When the scandium aluminum germanide ScAl2Ge (space group P4/mmm) is calculated with DFT (r2SCAN), the average Bader volume of Sc is 11.3 Å³, the average Bader volume of Al is 17.0 Å³ and the average Bader volume of Ge is 23.7 Å³.

We ran r2SCAN+rVV10 on the barium europium iodide BaEuI4 (space group C2/c) and found that its net spin moment is 1.17 Bohr magnetons per atom.

We ran LAK on W7Ir (space group Pm-3) (remark: doubtful) and found that its density of electronic states g(E) within roughly 0.2 eV on either side of the Fermi level is 0.659 states/eV per atom.

When Mn2Ni2GeTe (space group I-42d) is calculated with DFT (r2SCAN), the shear elastic modulus is 52 GPa and the E-modulus is 135 GPa.

We ran DFT (r2SCAN) on the cesium neptunium fluoride Cs3NpF6 (space group C2/m) and found that its Np magnetic moment is 3.43 μB.

We ran hybrid DFT (HSE06) on holes in NdOBr (space group P4/nmm) and found that its S (300 K, doping 1e+18 cm⁻³) is 616 μV/K, its S (300 K, doping 1e+19 cm⁻³) is 420 μV/K, its S (300 K, doping 1e+20 cm⁻³) is 239 μV/K and its S (300 K, doping 1e+21 cm⁻³) is 102 μV/K.

In the lab, TiAl (γ, L1_0, P4/mmm) shows a density of 3.837 g/cm³. In the lab, TiAl (γ, P4/mmm) shows a shear modulus of 75.7 GPa (298 K), a Young's modulus of 175 GPa, a Poisson's ratio of 0.238 and a bulk modulus of 110 GPa (298 K). We ran DFT (r2SCAN) on gamma-TiAl and found that its shear elastic modulus is 76.3 GPa, its E-modulus is 187 GPa, its Poisson ratio (ν) is 0.23, its mass density is 3.86 g/cc, its K is 115 GPa and its elastic anisotropy index Aᵁ is 0.95.

When BaPdPt2O6 (space group Cmmm) is calculated with MACE-MPA-0 (machine-learned potential), the K_0 is 138 GPa.